formula; symmetry; method; result
O3-LiVO2; -; DFT (LDA); "volume of the unit cell (hexagonal axes, Z = 3) 94.56 Å³; volume per atom 7.880 Å³"
Fe4Pt4Ni; I4/mmm; SevenNet-0 (machine-learned potential); "unit cell volume (18 atoms) 233.9 Å³; volume per atom 12.99 Å³"
Na3CeEr2S6; C2/m; DFT-r2SCAN; "cell volume V (Z = 2) 553.0 Å³; volume per atom 23.04 Å³"
zirconium tin carbide MAX phase; P63/mmc; AM05; "volume of the conventional unit cell (8 atoms) 140.4 Å³; volume per atom 17.55 Å³"